First-principles data

HSEsol predicts that K2CdSiS4 (C222) has a cell volume V (Z = 2) of 374.6 Å³.
DFT (LDA) predicts that SnTiH6 (Fm-3m) has a cell volume V of 418.7 Å³ and a number of formula units Z of 4.
DFT (LDA) predicts that Rb2BaTa2O7 (I4/mmm, no. 139) has a cell volume V of 352.3 Å³, a number of atoms in the cell of 24 and a volume per atom of 14.68 Å³.
DFT-r2SCAN gives Zr2TaFe6 (P-3m1, no. 164) a cell volume V (Z = 2) of 259.2 Å³.
PET-MAD-S 1.6 (machine-learned potential) predicts that CaZnF4 (I41/a) has a cell volume V (Z = 4) of 304.4 Å³ and a volume per atom of 12.68 Å³.
r2SCAN+rVV10 predicts that Ir2Ni (P-3m1, no. 164) has a cell volume V (3 atoms) of 39.06 Å³.
r2SCAN+U predicts that Ba2SrY2Cu2PtO10 (C2/m) has a cell volume V of 504.7 Å³ and a number of formula units Z of 2.
PBE+U gives Na4Mn3FeO8 (P2/m, no. 10) a cell volume V of 178.9 Å³ and a number of formula units Z of 1.
DFT-r2SCAN gives ZrNbCAs (P-3m1, no. 164) a cell volume V (8 atoms) of 122.6 Å³.
LAK predicts that YInAl10N12 (P-1) has a cell volume V (Z = 1) of 223.4 Å³.
CHGNet 0.3.0 (machine-learned potential) gives ZrSnO4 (P2/c, no. 13) a cell volume V (12 atoms) of 174.5 Å³ and a volume per atom of 14.54 Å³.
GFN1-xTB (tight binding) predicts that zinc-blende aluminium arsenide (F-43m, no. 216) has a cell volume V (8 atoms) of 173.6 Å³.
DFT-r2SCAN predicts that Ni2Pd2Cu (Cmcm) has a cell volume V of 252.3 Å³ and a number of formula units Z of 4.
DFT-r2SCAN gives Rb3NaIrO6 (R-3c, no. 167) a cell volume V (hexagonal axes, Z = 6) of 1154 Å³.
SevenNet-l3i5 (machine-learned potential) predicts that CdNi2Al (P4/mmm, no. 123) has a cell volume V (4 atoms) of 54.76 Å³ and a volume per atom of 13.69 Å³.
DFT-r2SCAN predicts that W6P5N (P-62m, no. 189) has a cell volume V of 165.7 Å³, a number of formula units Z of 1 and a volume per atom of 13.81 Å³.
DFT-PBEsol predicts that NiPtAg6Cu8 (Pm, no. 6) has a cell volume V of 218.1 Å³ and a number of atoms in the cell of 16.
DFT-r2SCAN predicts that Mn3Ir (Pm-3m, no. 221) has a cell volume V of 59.87 Å³ and a number of formula units Z of 1.
DFT-r2SCAN gives HgTiTe2 (P63/mmc) a cell volume V of 240.4 Å³, a number of formula units Z of 2 and a volume per atom of 30.05 Å³.
r2SCAN+rVV10 predicts that IrI2Br2 (I4122, no. 98) has a cell volume V (Z = 8) of 1250 Å³.
DFT (LDA) predicts that gamma-nickel has a cell volume V of 40.29 Å³ and a number of atoms in the cell of 4.
DFT-PBE gives Mg3CdTe4 (P-43m, no. 215) a cell volume V (8 atoms) of 279.1 Å³.
DFT-r2SCAN gives LiBa2Sr (P4mm) a cell volume V of 211.8 Å³ and a number of atoms in the cell of 4.
DFT-HSE06 predicts that Cu2SnSeS2 (Cc, no. 9) has a cell volume V of 513.6 Å³, a number of formula units Z of 4 and a volume per atom of 21.40 Å³.